First-principles data

According to HSE06 with spin–orbit coupling, mobile electrons in Ba$_3$SiS$_5$ (I4/mcm) has a highest power factor normalised by the relaxation time at 300 K of 8.4 ×10¹⁰ W/(m K² s), a highest power factor normalised by the relaxation time at 600 K of 22 ×10¹⁰ W/(m K² s) and a highest power factor normalised by the relaxation time at 900 K of 33 ×10¹⁰ W/(m K² s).
At the r²SCAN with spin–orbit coupling level, electrons in CsLi2(NH2)3 (Cmcm) shows a highest power factor normalised by the relaxation time at 300 K of 2.9 ×10¹⁰ W/(m K² s), a highest power factor normalised by the relaxation time at 600 K of 7.9 ×10¹⁰ W/(m K² s) and a highest power factor normalised by the relaxation time at 900 K of 14 ×10¹⁰ W/(m K² s).
According to HSE06 with spin–orbit coupling, hole-type charge carriers in InNbO$_4$ (C2/m) has a highest power factor normalised by the relaxation time at 300 K of 13 ×10¹⁰ W/(m K² s), a highest power factor normalised by the relaxation time at 600 K of 26 ×10¹⁰ W/(m K² s) and a highest power factor normalised by the relaxation time at 900 K of 36 ×10¹⁰ W/(m K² s).
At the HSE06 with spin–orbit coupling level, holes in delafossite LuAgO2 (R-3m) shows a highest power factor normalised by the relaxation time at 300 K of 38 ×10¹⁰ W/(m K² s), a highest power factor normalised by the relaxation time at 600 K of 70 ×10¹⁰ W/(m K² s) and a highest power factor normalised by the relaxation time at 900 K of 86 ×10¹⁰ W/(m K² s).
At the HSE06 with spin–orbit coupling level, mobile electrons in kesterite Ag$_2$ZnSiSe$_4$ shows a highest power factor normalised by the relaxation time at 300 K of 1.6 ×10¹⁰ W/(m K² s), a highest power factor normalised by the relaxation time at 600 K of 4.2 ×10¹⁰ W/(m K² s) and a highest power factor normalised by the relaxation time at 900 K of 7.5 ×10¹⁰ W/(m K² s).
At the HSE06 with spin–orbit coupling level, hole-type charge carriers in La$_3$(TeO$_6$)(BO$_3$) (P6$_3$) (remark: The holes are so heavy that they may hop rather than move in bands, which the calculation assumes) shows a highest power factor normalised by the relaxation time at 300 K of 3.8 ×10¹⁰ W/(m K² s), a highest power factor normalised by the relaxation time at 600 K of 6.0 ×10¹⁰ W/(m K² s) and a highest power factor normalised by the relaxation time at 900 K of 6.5 ×10¹⁰ W/(m K² s).
According to HSE06 with spin–orbit coupling, hole-type charge carriers in hexagonal WC has a highest power factor normalised by the relaxation time at 300 K of 1.2 ×10¹⁰ W/(m K² s), a highest power factor normalised by the relaxation time at 600 K of 5.8 ×10¹⁰ W/(m K² s) and a highest power factor normalised by the relaxation time at 900 K of 13 ×10¹⁰ W/(m K² s).
According to HSE06 with spin–orbit coupling, mobile electrons in Ca(HSeO$_3$)$_2$·H$_2$O (P-1) has a highest power factor normalised by the relaxation time at 300 K of 7.2 ×10¹⁰ W/(m K² s), a highest power factor normalised by the relaxation time at 600 K of 14 ×10¹⁰ W/(m K² s) and a highest power factor normalised by the relaxation time at 900 K of 16 ×10¹⁰ W/(m K² s).
According to r²SCAN with spin–orbit coupling, hole-type charge carriers in Ba$_2$BiSbS$_5$ (Cmc2$_1$) (remark: The undoped crystal's own electrons and holes change the coefficient by 10 μV/K or more up to 10²⁰ per cm³ at 300 K, up to 10²⁰ at 600 K and up to 10²⁰ at 900 K, and the second set's often at heavier doping and lower temperature too. Those values hang on the gap, and on giving electrons and holes the same relaxation time. r2SCAN can close a real gap. HSE06 gives these bands a gap of 0.22 eV) has a highest power factor normalised by the relaxation time at 300 K of 5.8 ×10¹⁰ W/(m K² s), a highest power factor normalised by the relaxation time at 600 K of 10 ×10¹⁰ W/(m K² s) and a highest power factor normalised by the relaxation time at 900 K of 13 ×10¹⁰ W/(m K² s).
According to r²SCAN with spin–orbit coupling, mobile electrons in Mg$_2$P$_2$Se$_6$ (R-3) has a highest power factor normalised by the relaxation time at 300 K of 17 ×10¹⁰ W/(m K² s), a highest power factor normalised by the relaxation time at 600 K of 39 ×10¹⁰ W/(m K² s) and a highest power factor normalised by the relaxation time at 900 K of 62 ×10¹⁰ W/(m K² s).
At the r²SCAN with spin–orbit coupling level, mobile electrons in BaBiBS$_4$ (C2/m) shows a highest power factor normalised by the relaxation time at 300 K of 24 ×10¹⁰ W/(m K² s), a highest power factor normalised by the relaxation time at 600 K of 46 ×10¹⁰ W/(m K² s) and a highest power factor normalised by the relaxation time at 900 K of 57 ×10¹⁰ W/(m K² s).
At the r²SCAN with spin–orbit coupling level, hole-type charge carriers in CuGa$_3$As$_2$Te$_2$ (P-4m2) (remark: The undoped crystal's own electrons and holes change the coefficient by 10 μV/K or more up to 10¹⁹ per cm³ at 600 K and up to 10¹⁹ at 900 K, and the second set's often at heavier doping and lower temperature too. Those values, of which some even have their sign reversed, hang on the gap, and on giving electrons and holes the same relaxation time. r2SCAN usually makes a gap too narrow. HSE06 gives these bands a gap of 0.80 eV) shows a highest power factor normalised by the relaxation time at 300 K of 11 ×10¹⁰ W/(m K² s), a highest power factor normalised by the relaxation time at 600 K of 33 ×10¹⁰ W/(m K² s) and a highest power factor normalised by the relaxation time at 900 K of 53 ×10¹⁰ W/(m K² s).
At the r²SCAN with spin–orbit coupling level, mobile electrons in KC$_3$O$_5$N$_4$H (P-1) (remark: The electrons are so heavy that they may hop rather than move in bands, which the calculation assumes) shows a highest power factor normalised by the relaxation time at 300 K of 3.8 ×10¹⁰ W/(m K² s), a highest power factor normalised by the relaxation time at 600 K of 2.7 ×10¹⁰ W/(m K² s) and a highest power factor normalised by the relaxation time at 900 K of 1.9 ×10¹⁰ W/(m K² s).
At the HSE06 with spin–orbit coupling level, hole-type charge carriers in B1 PbSe shows a highest power factor normalised by the relaxation time at 300 K of 33 ×10¹⁰ W/(m K² s), a highest power factor normalised by the relaxation time at 600 K of 85 ×10¹⁰ W/(m K² s) and a highest power factor normalised by the relaxation time at 900 K of 140 ×10¹⁰ W/(m K² s).
At the r²SCAN with spin–orbit coupling level, mobile electrons in ordered Mg$_{0.2}$Cd$_{0.8}$O (I-4) (remark: The undoped crystal's own electrons and holes change the coefficient by 10 μV/K or more up to 10¹⁸ per cm³ at 900 K, and the second set's often at heavier doping and lower temperature too. Those values hang on the gap, and on giving electrons and holes the same relaxation time. r2SCAN usually makes a gap too narrow. HSE06 gives these bands a gap of 1.62 eV) shows a highest power factor normalised by the relaxation time at 300 K of 1.5 ×10¹⁰ W/(m K² s), a highest power factor normalised by the relaxation time at 600 K of 4.2 ×10¹⁰ W/(m K² s) and a highest power factor normalised by the relaxation time at 900 K of 7.9 ×10¹⁰ W/(m K² s).
At the HSE06 with spin–orbit coupling level, holes in RuIn3 (P42/mnm) shows a highest power factor normalised by the relaxation time at 300 K of 9.9 ×10¹⁰ W/(m K² s), a highest power factor normalised by the relaxation time at 600 K of 31 ×10¹⁰ W/(m K² s) and a highest power factor normalised by the relaxation time at 900 K of 51 ×10¹⁰ W/(m K² s).
At the HSE06 with spin–orbit coupling level, hole-type charge carriers in YInSe$_2$ (R-3m) shows a highest power factor normalised by the relaxation time at 300 K of 2.2 ×10¹⁰ W/(m K² s), a highest power factor normalised by the relaxation time at 600 K of 6.1 ×10¹⁰ W/(m K² s) and a highest power factor normalised by the relaxation time at 900 K of 11 ×10¹⁰ W/(m K² s).
According to r²SCAN with spin–orbit coupling, electrons in Sr5Sn3 (I4/mcm) (remark: The undoped crystal's own electrons and holes change the coefficient by 10 μV/K or more up to 10²⁰ per cm³ at 300 K, up to 10²⁰ at 600 K and up to 10²⁰ at 900 K, and the second set's often at heavier doping and lower temperature too. Those values hang on the overlap, and on giving electrons and holes the same relaxation time. r2SCAN can close a real gap. HSE06 gives these bands no gap) has a highest power factor normalised by the relaxation time at 300 K of 4.3 ×10¹⁰ W/(m K² s), a highest power factor normalised by the relaxation time at 600 K of 12 ×10¹⁰ W/(m K² s) and a highest power factor normalised by the relaxation time at 900 K of 16 ×10¹⁰ W/(m K² s).
At the HSE06 with spin–orbit coupling level, holes in Sr3Te4O11 (P-1) shows a highest power factor normalised by the relaxation time at 300 K of 7.8 ×10¹⁰ W/(m K² s), a highest power factor normalised by the relaxation time at 600 K of 8.5 ×10¹⁰ W/(m K² s) and a highest power factor normalised by the relaxation time at 900 K of 7.1 ×10¹⁰ W/(m K² s).
At the r²SCAN with spin–orbit coupling level, mobile electrons in Cd$_2$OS (I-42d) (remark: The undoped crystal's own electrons and holes change the coefficient by 10 μV/K or more up to 10¹⁸ per cm³ at 900 K, and the second set's often at heavier doping and lower temperature too. Those values hang on the gap, and on giving electrons and holes the same relaxation time. r2SCAN usually makes a gap too narrow. HSE06 gives these bands a gap of 1.33 eV) shows a highest power factor normalised by the relaxation time at 300 K of 1.3 ×10¹⁰ W/(m K² s), a highest power factor normalised by the relaxation time at 600 K of 3.6 ×10¹⁰ W/(m K² s) and a highest power factor normalised by the relaxation time at 900 K of 6.6 ×10¹⁰ W/(m K² s).
At the r²SCAN with spin–orbit coupling level, mobile electrons in Hf$_2$ON$_2$ (I4/mmm) shows a highest power factor normalised by the relaxation time at 300 K of 10 ×10¹⁰ W/(m K² s), a highest power factor normalised by the relaxation time at 600 K of 20 ×10¹⁰ W/(m K² s) and a highest power factor normalised by the relaxation time at 900 K of 30 ×10¹⁰ W/(m K² s).
At the r²SCAN with spin–orbit coupling level, holes in Ca3Zr2O7 (Cmcm) shows a highest power factor normalised by the relaxation time at 300 K of 11 ×10¹⁰ W/(m K² s), a highest power factor normalised by the relaxation time at 600 K of 18 ×10¹⁰ W/(m K² s) and a highest power factor normalised by the relaxation time at 900 K of 20 ×10¹⁰ W/(m K² s).
According to HSE06 with spin–orbit coupling, hole-type charge carriers in YTa$_3$O$_9$ (P2$_1$/m) has a highest power factor normalised by the relaxation time at 300 K of 23 ×10¹⁰ W/(m K² s), a highest power factor normalised by the relaxation time at 600 K of 28 ×10¹⁰ W/(m K² s) and a highest power factor normalised by the relaxation time at 900 K of 27 ×10¹⁰ W/(m K² s).
At the r²SCAN with spin–orbit coupling level, hole-type charge carriers in MgAs$_2$ (I4$_1$22) shows a highest power factor normalised by the relaxation time at 300 K of 4.9 ×10¹⁰ W/(m K² s), a highest power factor normalised by the relaxation time at 600 K of 18 ×10¹⁰ W/(m K² s) and a highest power factor normalised by the relaxation time at 900 K of 32 ×10¹⁰ W/(m K² s).
At the HSE06 with spin–orbit coupling level, hole-type charge carriers in Ba$_2$Ca$_2$As$_2$O (I4/mmm) shows a maximum S²σ/τ at 900 K for abs(S) ≥ 100 μV/K of 20 ×10¹⁰ W/(m K² s).
According to r²SCAN with spin–orbit coupling, hole-type charge carriers in RbPrS$_2$ (R-3m) has a highest power factor normalised by the relaxation time at 300 K of 7.2 ×10¹⁰ W/(m K² s), a highest power factor normalised by the relaxation time at 600 K of 27 ×10¹⁰ W/(m K² s) and a highest power factor normalised by the relaxation time at 900 K of 46 ×10¹⁰ W/(m K² s).
According to HSE06 with spin–orbit coupling, mobile electrons in SrAg$_2$GeS$_4$ (I222) has a highest power factor normalised by the relaxation time at 300 K of 2.8 ×10¹⁰ W/(m K² s), a highest power factor normalised by the relaxation time at 600 K of 13 ×10¹⁰ W/(m K² s) and a highest power factor normalised by the relaxation time at 900 K of 29 ×10¹⁰ W/(m K² s).
According to HSE06 with spin–orbit coupling, mobile electrons in ordered Cd$_{0.5}$Zn$_{0.5}$O (Pna2$_1$) has a highest power factor normalised by the relaxation time at 300 K of 1.8 ×10¹⁰ W/(m K² s), a highest power factor normalised by the relaxation time at 600 K of 5.0 ×10¹⁰ W/(m K² s) and a highest power factor normalised by the relaxation time at 900 K of 9.1 ×10¹⁰ W/(m K² s).
At the HSE06 with spin–orbit coupling level, mobile electrons in Ca$_6$Si$_2$O (Fm-3m) shows a maximum S²σ/τ at 600 K for abs(S) ≥ 100 μV/K of 12 ×10¹⁰ W/(m K² s) and a maximum S²σ/τ at 900 K for abs(S) ≥ 100 μV/K of 22 ×10¹⁰ W/(m K² s).
According to HSE06 with spin–orbit coupling, mobile electrons in InVO$_4$-III has a highest power factor normalised by the relaxation time at 300 K of 11 ×10¹⁰ W/(m K² s), a highest power factor normalised by the relaxation time at 600 K of 23 ×10¹⁰ W/(m K² s) and a highest power factor normalised by the relaxation time at 900 K of 31 ×10¹⁰ W/(m K² s).
At the r²SCAN with spin–orbit coupling level, mobile electrons in HfZr$_2$Ni$_4$Sb$_4$ (I-42m) (remark: The undoped crystal's own electrons and holes change the coefficient by 10 μV/K or more up to 10¹⁸ per cm³ at 600 K and up to 10¹⁹ at 900 K, and the second set's often at heavier doping and lower temperature too. Those values hang on the gap, and on giving electrons and holes the same relaxation time. HSE06 gives these bands a gap of 0.82 eV) shows a highest power factor normalised by the relaxation time at 300 K of 14 ×10¹⁰ W/(m K² s), a highest power factor normalised by the relaxation time at 600 K of 39 ×10¹⁰ W/(m K² s) and a highest power factor normalised by the relaxation time at 900 K of 68 ×10¹⁰ W/(m K² s).
According to HSE06 with spin–orbit coupling, hole-type charge carriers in CaSi$_2$B$_2$O$_8$ (P-1) has a highest power factor normalised by the relaxation time at 300 K of 8.8 ×10¹⁰ W/(m K² s), a highest power factor normalised by the relaxation time at 600 K of 15 ×10¹⁰ W/(m K² s) and a highest power factor normalised by the relaxation time at 900 K of 18 ×10¹⁰ W/(m K² s).